1. La3CoWO6S3 (space group P63/m), S vacancy: r²SCAN with HSE06 band edges (remark: further charges may be stable) number of unpaired electrons in the +2 charge state 0.00, number of unpaired electrons in the 0 charge state 2
2. Cu3Al (space group Pmmn): r2SCAN average Cu Bader charge -0.55 e, average Al Bader charge 1.64 e